formula & symmetry & system & method & remark & result \\
\hline
ZnCrRhO4 & Imma & - & r²SCAN+U & - & average Bader volume of Zn 10.9 Å³; average Bader volume of Cr 7.6 Å³; average Bader volume of Rh 11.7 Å³; average Bader volume of O 11.1 Å³ \\
Ba$_3$PaV$_2$O$_9$ & Cm, #8 & - & r²SCAN+U shifted to the HSE06 gap & - & refractive index at 589 nm for light polarized along c 2.97; index of refraction along b at a wavelength of 589 nm 3.47; refractive index for 589 nm light polarised parallel to the a-axis 4.05 \\
AgNpO$_2$(SeO$_3$) & P-1, #2 & - & r²SCAN & - & elastic constant C$_{45}$ 2.0 GPa; elastic constant C$_{46}$ -0.5 GPa; elastic constant C$_{56}$ -1.1 GPa \\
HfCoAs2 & P4/nmm & - & r²SCAN & - & calculated band gap E$_g$ 0.00 eV \\
a-Ge$_{33}$S$_{67}$ (at.%) & - & - & r²SCAN+rVV10 & a learned potential made the glass & optical dielectric constant 4.50; static dielectric constant 6.34 \\
Ti$_2$CoIn & C2/m, #12 & - & HSE06 & - & calculated band gap E$_g$ 0.00 eV \\
Ca2AuGe & P4/mmm & - & r²SCAN & - & heat of formation -0.73 eV/atom \\
SrNi$_2$As$_2$ & I4/mmm, #139 & - & r²SCAN & - & density of states at the Fermi energy 0.63 per eV per atom \\
La$_4$Ni$_3$Sb$_8$ & Fmm2, #42 & Pb substituting for Sb (PbSb) (site 3 of 3), 1 in 16 & MACE-MPA-0 (machine-learned potential) & - & ΔE$_{sub}$ 1.05 eV \\
orthorhombic SiSe$_2$ & - & negative charge carriers (e⁻) & HSE06 + spin-orbit coupling & - & maximum PF/τ at 900 K with a Seebeck coefficient of at least 100 μV/K in magnitude 22 ×10¹⁰ W/(m K² s) \\
ordered Zr$_{0.5}$Ti$_{0.5}$O$_2$ & I4$_1$md, #109 & - & r²SCAN & - & shortest Ti–O distance 1.93 angstrom; shortest Zr–O distance 2.07 angstrom \\
GeTe$_2$ & Ibam, #72 & - & rev-vdW-DF2 & - & excess energy of a freestanding 1D chain over the lowest-energy crystal 311.7 meV/Å \\
Sc$_2$SbTe & P4/mmm, #123 & (1 1 0) surface plane, 14.5 Å film & r²SCAN & - & surface energy per unit area 0.46 J/m² \\
La2PtNiB2N2 & P-4m2 & - & HISS+SOC & - & mean atomic volume 13.5 Å^3/atom \\
Lu$_2$GeO$_5$ & P2$_1$/c, #14 & - & r²SCAN & - & optical dielectric constant 3.68; ionic contribution to the dielectric constant 8.26; index of refraction 1.92; linear birefringence 0.056; normal-incidence reflectance below the band gap 0.099; high-frequency polarizability α$_∞$ 11.6 Å³ per formula unit \\
Na$_2$Pt(OH)$_6$ & P-3, #147 & - & r²SCAN+rVV10 and r²SCAN & - & Froehlich coupling parameter of the electron polaron 3.20; electron polaron stabilization energy 204 meV; hole Fröhlich parameter α$_h$ 4.80; hole polaron binding energy 311 meV; average energy of the polar longitudinal-optic modes 61 meV \\
Li$_2$Sc$_2$HfS$_6$ & C2/m, #12 & - & r²SCAN shifted to the HSE06 gap & - & n(589 nm, E ⊥ ab) 2.50; refractive index for 589 nm light polarised parallel to the a-axis 2.79; index of refraction along b at a wavelength of 589 nm 2.80 \\
Tl$_3$NpO$_6$ & Fm-3m, #225 & - & r²SCAN & - & mean atomic volume 15.8 Å^3/atom \\
CaPdAs$_2$ & Cmcm, #63 & - & r²SCAN & metallic, and in good metals electrons carry most of the heat & B/G 3.94; speed of longitudinal sound waves 4.24 km s⁻¹; transverse elastic wave velocity v$_t$ 1.85 km s⁻¹; average sound velocity 2.09 km s⁻¹; Debye temp. 226 K; glass limit of κ$_{lat}$ 0.58 W/m·K \\
příbramite (CuSbSe2) & Pnma & Te on Sb's site, in the growth that favours it most & r²SCAN+rVV10 with HSE06 band edges & - & formation energy with the Fermi level at midgap 0.86 eV \\
ZnIn$_2$Se$_4$(100) [I-4] covered by AgAlS$_2$(101) [I-42d] & - & - & r²SCAN+rVV10 & - & work of separation 0.595 J/m²; shortest interatomic distance across the interface 2.36 angstrom; interface dipole potential 0.275 eV \\
K$_2$S$_2$O$_5$ & P2$_1$/m, #11 & - & r²SCAN & - & pressure coefficient of the band gap dE_g/dP 33.0 meV/GPa; calculated hydrostatic deformation potential of the gap (dE_g/dlnV) -0.69 eV; calculated V(∂E$_g$^dir/∂V) -0.95 eV; bulk modulus of elasticity 21.0 GPa \\
VRu3 & P63/mmc & - & r²SCAN & - & spectral reflectance R(λ) at 450 nm 71 %; spectral reflectance R(λ) at 550 nm 67 %; spectral reflectance R(λ) at 633 nm 65 %; spectral reflectance R(λ) at 650 nm 64 % \\
Nb$_2$MoIn & P4/mmm, #123 & - & r²SCAN & - & average Bader volume of Nb 16.5 Å³; average Bader volume of Mo 18.3 Å³; average Bader volume of In 21.4 Å³ \\